Simulation summary

Q: What does r2SCAN meta-GGA give for Rh₄Mn₃Ge (I4/mmm)?
A: The EFG Vzz (Rh) is 1.04 ×10²¹ V/m², the Rh quadrupolar asymmetry parameter ηQ is 0.01, the EFG Vzz (Ge) is 0.57 ×10²¹ V/m², the Ge quadrupolar asymmetry parameter ηQ is 0.00, the magnitude of e²qQ/h at the Ge site is 2.69 MHz and the highest-frequency Ge NQR line is 0.448 MHz.

Task: estimate the r²SCAN+rVV10 result for cubic C(100)/Ruddlesden-Popper Ca₃Ti₂O₇(100), coincidence cell 2.
Answer: separation work 1.99 J/m^2 and shortest interfacial contact distance 1.29 Å

Task: estimate the HSE06 hybrid DFT result for Cs3AcF7 (Cm).
Answer: theoretical direct band gap 1.68 eV and theoretical electronic band gap Eg with SOC included 1.54 eV

Q: What does r²SCAN+U+rVV10 give for VInTlBr₆ (P3̄1c)?
A: The theoretical E_gap is 1.88 eV.

Task: estimate the r2SCAN meta-GGA result for the (201) surface plane of Rh₂MgP (Pnma).
Answer: surface energy σ 1.37 J/m^2

Q: What does r2SCAN meta-GGA give for SnGaAu₄Sb₂ (I4/mmm)?
A: The ρλ product along the least favorable axis is 10.7 ×10⁻¹⁶ Ω m².

Task: estimate the r2SCAN meta-GGA result for Mg6PdIn2 (P-62m).
Answer: elastic stiffness C11 99.2 GPa, elastic stiffness C12 30.5 GPa, elastic stiffness C13 36.2 GPa, elastic stiffness C33 58.9 GPa and elastic stiffness C44 21.1 GPa

Q: What does r²SCAN+rVV10 give for ReAg₂Cl₆ (R3̄)?
A: The average Bader volume per Ag atom is 20.4 Å^3, the average Bader volume per Re atom is 13.2 Å^3 and the average Bader volume per Cl atom is 24.7 Å^3.

Q: What does r²SCAN with HSE06 band edges give for a vacant fluorine site (Va_F) in ZrSrF₆ (Cmme) (Wyckoff position 16o (0.19, 0.13, 0.74))?
A: The zero-phonon line (ZPL) for hole capture at q = 0 is 6.30 eV, the Franck–Condon relaxation energy on hole trapping by the 0 charge state is 1.60 eV, the average phonon energy ⟨ħω⟩ for hole trapping at a defect of charge 0 is 55 meV, the S (Huang–Rhys, lower bound) for h⁺ capture at q = 0 is 29.1, the classical barrier ΔEb for non-radiative hole capture in the 0 charge state is 3.46 eV and the luminescence peak if a centre of charge 0 captures a hole radiatively is 4.70 eV.

Task: estimate the MACE-MPA-0 (machine-learned potential) result for Ag₇Pd (Fm3̄m).
Answer: longitudinal wave speed cL in a polycrystal 3.623 km s⁻¹, transverse wave speed cT in a polycrystalline solid 1.746 km s⁻¹ and Debye temperature from elastic constants 224.7 K

Task: estimate the HSE06 hybrid DFT result for FeLuBa₂O₆ (Fm3̄m) (remark: not the ground state).
Answer: softest optical mode frequency at q = 0 (negative if unstable) 120.3 cm⁻¹

Task: estimate the r2SCAN meta-GGA result for Ca2LaTaO6 (Pc).
Answer: maximum TSM electromechanical coupling k² 1.6 %, maximum e31,f of a clamped film 1.08 C/m² and maximum energy harvesting figure of merit 3.6 GPa

Q: What does r²SCAN+U give for NpCa₂O₅ (C2/c)?
A: The net magnetic moment μ is 0.00 μB/atom.

Q: What does r2SCAN meta-GGA give for the (310) surface of EuDy2Ta2WN6 (Cmcm)?
A: The surface energy σ is 1.86 J/m^2.

Task: estimate the r2SCAN meta-GGA result for NaIrIO6 (P312).
Answer: EFG Vzz (Na) -0.40 ×10²¹ V/m², Na quadrupolar asymmetry parameter ηQ 0.18, magnitude of e²qQ/h at the Na site 1.00 MHz, highest-frequency Na NQR line 0.504 MHz and EFG Vzz (I) 11.0 ×10²¹ V/m²

Q: What does r²SCAN+U give for CoSrPoO₅ (C2/c)?
A: The average Bader charge of Sr is 1.67 e, the average Bader charge of Co is 1.41 e, the average Bader charge of Po is 2.97 e and the average Bader charge of O is -1.21 e.

Task: estimate the r2SCAN meta-GGA result for Ga₈Pd₂Ir (C2/m).
Answer: interband contribution to ε2 at 0.5 eV 66, interband contribution to ε2 at 0.75 eV 55, interband contribution to ε2 at 1 eV 44, interband contribution to ε2 at 1.25 eV 35, interband contribution to ε2 at 1.5 eV 33 and interband contribution to ε2 at 2 eV 21

Q: What does r2SCAN meta-GGA give for AlCu₂Pt₆ (P4₂/mnm)?
A: The EFG Vzz (Cu) is -1.34 ×10²¹ V/m², the Cu quadrupolar asymmetry parameter ηQ is 0.10, the magnitude of e²qQ/h at the Cu site is 7.13 MHz, the highest-frequency Cu NQR line is 3.57 MHz, the EFG Vzz (Al) is 1.10 ×10²¹ V/m² and the Al quadrupolar asymmetry parameter ηQ is 0.93.

Q: What does r²SCAN+rVV10 give for Sc₂DyRb₃Te₆ (C2/m)?
A: The number of electrons in occupied 4p states per Rb atom is 6.0, the VBM-referenced center of mass of the occupied Rb 4p partial DOS is -11.50 eV, the number of electrons in occupied 5d states per Dy atom is 1.9, the number of electrons in occupied 3d states per Sc atom is 1.6, the number of electrons in occupied 5s states per Te atom is 1.8 and the VBM-referenced center of mass of the occupied Te 5s partial DOS is -10.30 eV.

Task: estimate the r2SCAN meta-GGA result for the (101̄0) surface plane of Pd₅Ba (P6/mmm) (outermost layer a half layer of BaPd, subsurface Pd).
Answer: vacuum work function 2.80 eV

Q: What does r²SCAN + spin-orbit coupling give for Ge₄As₂Te₇ (R3̄m) (remark: The undoped crystal's own electrons and holes change the coefficient by 10 μV/K or more up to 10¹⁸ per cm³ at 300 K, up to 10¹⁹ at 600 K and up to 10²⁰ at 900 K, and the second set's often at heavier doping and lower temperature too. Those values hang on the gap, and on giving electrons and holes the same relaxation time. r2SCAN can close a real gap)?
A: The S (undoped, τ ∝ 1/DOS, 900 K) is 49 uV/K.

Q: What does r²SCAN+rVV10 with HSE06 band edges give for Na on Tm's site in Na3Tm2InSe6 (C2/m) (in the growth that favours it most)?
A: The formation energy with the Fermi level at midgap is 0.20 eV.

Task: estimate the r2SCAN meta-GGA result for PtPdLa₂ (Amm2).
Answer: ħω_p 4.84 eV, root-mean-square Fermi velocity 5.64 ×10⁵ m/s, ρλ 12.2 ×10⁻¹⁶ Ω m², lowest plasma frequency ωp 4.07 eV, ħω_p (max) 5.47 eV and resistivity × MFP along the best axis 9.50 ×10⁻¹⁶ Ω m²

Q: What does r2SCAN meta-GGA give for Cu₃PdLa₂Sb₄ (P4̄m2)?
A: The heat of formation is -0.68 eV/atom.